Simulation summary

* La-Au-Sn compound La3Au8Sn3 (Immm): r2SCAN hyperbolic bandwidth 0.00 eV, mean imaginary dielectric constant ε₂ due to interband transitions at wavelengths of 800 to 2500 nm 54
* Sc-Cu-Ag compound Sc4Cu3Ag (P4/mmm): r2SCAN hyperbolic bandwidth 0.00 eV, mean imaginary dielectric constant ε₂ due to interband transitions at wavelengths of 800 to 2500 nm 21
* Y2Rh3PdIn2 (P3m1): r2SCAN hyperbolic bandwidth 0.00 eV, mean imaginary dielectric constant ε₂ due to interband transitions at wavelengths of 800 to 2500 nm 41
* La-Pt-Au-Al compound La2PtAuAl6 (P4mm): r2SCAN hyperbolic bandwidth 0.00 eV, mean imaginary dielectric constant ε₂ due to interband transitions at wavelengths of 800 to 2500 nm 36
* Y-Ag compound Y2Ag3 (I4/mmm): r2SCAN hyperbolic bandwidth 0.00 eV, mean imaginary dielectric constant ε₂ due to interband transitions at wavelengths of 800 to 2500 nm 25
* Mn2FeNi (P4mm): r2SCAN hyperbolic bandwidth 0.00 eV, mean imaginary dielectric constant ε₂ due to interband transitions at wavelengths of 800 to 2500 nm 56
* Ta2AuC (tantalum gold carbide) (P63/mmc): r2SCAN hyperbolic bandwidth 0.00 eV, mean imaginary dielectric constant ε₂ due to interband transitions at wavelengths of 800 to 2500 nm 23
* Pd-Au-Bi compound Pd2Au3Bi4 (C2/m): r2SCAN hyperbolic bandwidth 0.00 eV, mean imaginary dielectric constant ε₂ due to interband transitions at wavelengths of 800 to 2500 nm 42
* La-Ir-Ag-Au compound La2IrAgAu (P4/nmm): r2SCAN hyperbolic bandwidth 0.00 eV, mean imaginary dielectric constant ε₂ due to interband transitions at wavelengths of 800 to 2500 nm 27
* Mg-Cd-In compound Mg6CdIn (P-6m2): r2SCAN hyperbolic bandwidth 0.00 eV, mean imaginary dielectric constant ε₂ due to interband transitions at wavelengths of 800 to 2500 nm 78
* Sc-Co-Pd compound Sc5CoPd4 (P4/mmm): r2SCAN hyperbolic bandwidth 0.00 eV, mean imaginary dielectric constant ε₂ due to interband transitions at wavelengths of 800 to 2500 nm 19
* Sr-In-Al compound Sr8In2Al (Immm): r2SCAN hyperbolic bandwidth 0.00 eV, mean imaginary dielectric constant ε₂ due to interband transitions at wavelengths of 800 to 2500 nm 27
* LaPt3P (I4mm): r2SCAN hyperbolic bandwidth 0.00 eV, mean imaginary dielectric constant ε₂ due to interband transitions at wavelengths of 800 to 2500 nm 34
* La-Pt-Au compound La6PtAu5 (Immm): r2SCAN hyperbolic bandwidth 0.00 eV, mean imaginary dielectric constant ε₂ due to interband transitions at wavelengths of 800 to 2500 nm 23
* Ru-Au-Zn compound Ru2AuZn9 (P4/mmm): r2SCAN hyperbolic bandwidth 0.00 eV, mean imaginary dielectric constant ε₂ due to interband transitions at wavelengths of 800 to 2500 nm 38
* PrNi9Si2 (I41/amd): r2SCAN hyperbolic bandwidth 0.00 eV, mean imaginary dielectric constant ε₂ due to interband transitions at wavelengths of 800 to 2500 nm 59
* Y-Hg-Pb compound YHgPb2 (P4/mmm): r2SCAN hyperbolic bandwidth 0.00 eV, mean imaginary dielectric constant ε₂ due to interband transitions at wavelengths of 800 to 2500 nm 37
* Sc-Co-Cu-Zn compound Sc4Co2CuZn (R-3m): r2SCAN hyperbolic bandwidth 0.00 eV, mean imaginary dielectric constant ε₂ due to interband transitions at wavelengths of 800 to 2500 nm 18
* Zr-Ta-Fe compound Zr2TaFe (P4mm): r2SCAN hyperbolic bandwidth 0.00 eV, mean imaginary dielectric constant ε₂ due to interband transitions at wavelengths of 800 to 2500 nm 57
* VNi5Zn4 (P4/mmm): r2SCAN hyperbolic bandwidth 0.00 eV, mean imaginary dielectric constant ε₂ due to interband transitions at wavelengths of 800 to 2500 nm 43
* Ag-Zn-Ga compound Ag5Zn6Ga (Immm): r2SCAN hyperbolic bandwidth 0.00 eV, mean imaginary dielectric constant ε₂ due to interband transitions at wavelengths of 800 to 2500 nm 43
* AgSn3Te4 (silver tin telluride) (I4/mmm): r2SCAN+rVV10 hyperbolic bandwidth 0.00 eV, mean imaginary dielectric constant ε₂ due to interband transitions at wavelengths of 800 to 2500 nm 28
* Sc-Rh-Pd compound Sc5Rh4Pd (P4/mmm): r2SCAN hyperbolic bandwidth 0.00 eV, mean imaginary dielectric constant ε₂ due to interband transitions at wavelengths of 800 to 2500 nm 33
* BaSrPd2In4 (Amm2): r2SCAN hyperbolic bandwidth 0.00 eV, mean imaginary dielectric constant ε₂ due to interband transitions at wavelengths of 800 to 2500 nm 31